First-principles data

We ran PBE on Al2W3O12 (R32) and found that its crystallographic density Dx is 4.94 g/cm3, its formation energy with respect to competing phases is 53 meV/atom and its atomization energy per atom is 6.47 eV atom⁻¹. In experiments on Al2W3O12 (Pbcn), the density is 5080 kg/m³.

When monoclinic Al2GaN6Sc3 (C2/m) is calculated with PBE, the crystallographic density Dx is 4.639 g/cm3, the mean NN distance is 2.130 Å, the lattice parameter along the a axis is 5.346 Å, the cell length b is 9.258 Å, the cell length c is 5.267 Å and the β angle of the conventional unit cell is 109.8 °.

When MgCu2-type Al2Sr is calculated with RPBE, the lowest Γ-point phonon frequency excluding acoustic modes (imaginary reported as negative) is 128.5 cm^-1.

We ran DD-r²SCANH with spin-orbit coupling on MoSb2O6 (P-1) and found that its theoretical VBM–CBM gap is 2.97 eV.

When NaI (Fm-3m) is calculated with r²SCAN+rVV10, the crystallographic density Dx is 3.80 g/cm3, the formation energy with respect to competing phases is -795 meV/atom and the atomization energy per atom is 2.77 eV atom⁻¹. As measured, it has a density of 3.67 g/cm³ (nominal density) and a cohesive energy of 120 kcal/mol.

We ran TASK on tetragonal As2Ca2Zn (I4/mmm) and found that its theoretical VBM–CBM gap is 1.23 eV.

We ran PBE on O3-type CrNaS2 and found that its max. atomic moment is 2.67 μB, its saturation magnetization is 0.00 T and its magnetic energy difference ΔE = E_other − EFM (lowest-energy other order) is -4 meV per magnetic atom. Experimentally, CrNaS2 (R-3m) has an ordered moment of 2.48 μB (for Cr, powder neutron diffraction).

We ran r²SCAN on KPt2ScO6 (P-31m) and found that its crystallographic density Dx is 5.81 g/cm3 and its atomization energy per atom is 4.95 eV atom⁻¹.

When orthorhombic Br4GaRb (Pnma) is calculated with HSEsol, the net magnetic moment μ is 0.00 μB per atom.

When trigonal AlCuNi (P3m1) is calculated with PBEsol, the lowest Γ-point phonon frequency excluding acoustic modes (imaginary reported as negative) is 111.7 cm^-1, the phonon resistivity ρph perpendicular to c at T = 300 K is 8.866 μΩ-cm, the e-ph resistivity at 300 K (I ∥ c) is 6.215 μΩ-cm, the electron-phonon coupling constant λ is 0.218 and the electron MFP at 300 K is 11.85 nm.

We ran vdW-DF3-opt2 on rhombohedral Br2PY2 (R-3m) and found that its crystallographic density Dx is 4.61 g/cm3, its formation energy with respect to competing phases is -75 meV/atom and its electronic DOS g(EF) is 0.26 per eV per atom.

We ran r²SCAN on hexagonal Au5Ba (P6/mmm) and found that its r2SCAN resistivity of a square wire of width 8 nm at 300 K is 23.4 μΩ-cm.

We ran r²SCAN on delta-YH2 (Fm-3m) and found that its net magnetic moment μ is 0.00 μB per atom.

We ran revPBE on Cu and found that its DOS within ~0.2 eV of EF is 0.288 states/eV per atom and its mean Fermi velocity ⟨vF⟩ is 11.31 10⁵ m/s.

We ran WC on trigonal AlBN2 (P3m1) and found that its harmonic average of the effective mass of holes over crystal directions is 0.831 mₑ.

We ran r²SCAN on tetragonal AlNb2V4Zn (P4/mmm) and found that its net magnetic moment μ is 0.00 μB per atom.

When monoclinic KNaO3Pb2 (C2) is calculated with HSE06 with spin-orbit coupling, the fraction of the CBM spin texture along a single axis (HSE06) is 41 %, the CB-edge spin splitting Δc from HSE06 is 190 meV, the HSE06 band-gap energy (SOC included) is 1.61 eV, the single-axis spin fraction at the valence band edge in HSE06 is 60 %, the HSE06 spin splitting at the valence band maximum is 11 meV and the Rashba parameter at the conduction band minimum (HSE06) is 1.55 eV Å.

We ran HSE06 on ZnTe (F-43m) and found that its theoretical direct gap Eg^dir is 2.24 eV. Experimentally, it has a band gap of 2.25 eV (sphalerite, at Γ).

We ran PBE on monoclinic ordered GeS0.5Te0.5(010) (Cm) (8.1 Å film) and found that its surface electron affinity is 4.00 eV.

When a (001) slab of rutile (O2Ti) (4.4 Å film) is calculated with PBE, the theoretical minimum direct band gap is 1.453 eV. When bulk O2Ti (rutile, P42/mnm) is measured, the smallest direct gap is 3.2 eV.

When TiCu2In (Fm-3m) (on the lattice of TiCu2Al) is calculated with LDA, the bulk modulus is 232 GPa.

We ran r²SCAN on Li2RhGe (F-43m) and found that its crystallographic density Dx is 6.07 g/cm3, its atomization energy per atom is 3.64 eV atom⁻¹ and its electronic DOS g(EF) is 0.40 per eV per atom.

We ran r²SCAN on hexagonal B5W (P-6m2) and found that its crystallographic density Dx is 8.02 g/cm3, its atomization energy per atom is 6.66 eV atom⁻¹ and its electronic DOS g(EF) is 0.166 per eV per atom.

When Ba2VWO6 (Fm-3m) (double counting: following, kelvin: 600) is calculated with PBEsol+DMFT at 600 K, paramagnetic, the theoretical paramagnetic-phase band gap from dynamical mean-field theory is 2.0 eV, the maximum single-axis long-lived local moment of the paramagnetic phase from DMFT is 2.9 μB and the max. local √⟨m_z²⟩ (DMFT) is 2.99 μB.

We ran r²SCAN, with a core hole on monoclinic ordered Zr0.5Ti0.5Se2 (P2/m) and found that its average Se 3d5/2 core-electron binding energy (CEBE) in the core-hole approach is 53.15 eV and its largest Se 3d5/2 core-level shift between any two sites is 0.03 eV.

When cubic BiF3 (Fm-3m) is calculated with r²SCAN+rVV10, the theoretical VBM–CBM gap is 4.86 eV.

We ran DD-r²SCANH with spin-orbit coupling on CdZr(BO3)2 (R-3) and found that its smallest vertical gap relative to the band gap Eg, both from DD-r2SCANH is 0.34 eV.

We ran HSE06 on monoclinic KNiO4Ru (Pm) and found that its theoretical VBM–CBM gap is 1.02 eV.

We ran PBE on orthorhombic CuLa5MgPt (Amm2) and found that its crystallographic density Dx is 6.84 g/cm3, its formation energy with respect to competing phases is 53 meV/atom, its atomization energy per atom is 4.31 eV atom⁻¹ and its electronic DOS g(EF) is 1.26 per eV per atom.

When trigonal AlInNSb (P3m1) is calculated with PET-OMAD-S (machine-learned potential) (remark: without LO-TO splitting), the highest-frequency Γ mode without LO–TO splitting is 656 cm^-1.

When a 2D slab of C (two layers, parallel, C over C) is calculated with revTPSS (remark: doubtful: it includes the strain energy of another functional's geometry), the bilayer binding energy is -0.072 J/m2.

When AlB2N2P (I-4m2) (-3.6% uniaxial strain along [100]) is calculated with HSE06@PBE, the theoretical minimum direct band gap is 1.728 eV.